Formula & Symmetry & Method & Result \\
\hline
Hf₂MoSn₃Ta₆ & Cccm, orthorhombic & r²SCAN & conventional cell volume (48 atoms) 905.3 Å³ \\
ordered In₀.₄Al₀.₆Sb & R3m, rhombohedral & GGA-PBE & conventional cell volume (hexagonal axes) 976.5 Å³; number of atoms in the cell 30 \\